Simulation summary

1. ScTiN2 (space group P4/nmm): r²SCAN+rVV10 volume of the unit cell (8 atoms) 82.48 Å³
2. Hf₂SnAs₃ (space group P-4m2): DFT-PBEsol cell volume V (6 atoms) 117.6 Å³
3. Hg2FeWO6 (space group C2/m): r²SCAN+U cell volume 728.0 Å³, number of atoms in the cell 40
4. CsRbSe₂ (space group P-62m): r²SCAN+rVV10 volume of the conventional unit cell (12 atoms) 494.0 Å³, volume per atom 41.17 Å³
5. potassium hexafluorotantalate (KTaF₆) (space group Fm-3m): PET-MAD-S 1.6 (machine-learned potential) unit-cell volume 751.6 Å³, number of atoms in the cell 32
6. Mg₂Ge₂PBi₃ (space group C2): DFT-PBEsol cell volume V 485.3 Å³, number of formula units Z 2
7. TlSnVCl₆ (space group P312): r²SCAN+U+rVV10 volume of the unit cell (9 atoms) 265.6 Å³
8. Hf2MnIr (space group Fm-3m): DFT (r2SCAN) unit cell volume 263.5 Å³, number of formula units Z 4
9. InGa₂Al₂N₅ (space group Cm): DFT-PBEsol volume of the unit cell 234.3 Å³, number of formula units Z 2
10. FeVO₃ (space group R3c): r²SCAN+U volume of the unit cell (hexagonal axes) 304.8 Å³, number of formula units Z 6
11. HoPtBi (space group F-43m): PET-OMat-S (machine-learned potential) (remark: not the ground state) cell volume 303.8 Å³, number of atoms in the cell 12, volume per atom 25.31 Å³
12. NbWAl (space group Imma): DFT (r2SCAN) cell volume V (Z = 4) 198.4 Å³
13. Li₂NbVO₆ (space group R3): SevenNet-l3i5 (machine-learned potential) volume of the unit cell (hexagonal axes, 30 atoms) 329.8 Å³, volume per atom 10.99 Å³
14. TaTi5C3 (space group R3): PET-MAD-S 1.6 (machine-learned potential) cell volume (hexagonal axes) 359.3 Å³, number of formula units Z 3
15. SrI₂·2H₂O (space group C2/c): DFT (r2SCAN) volume of the conventional unit cell 624.6 Å³, number of atoms in the cell 36
16. Ba2MnAlN3 (space group Cmce): DFT (r2SCAN) unit-cell volume 1004 Å³, number of atoms in the cell 56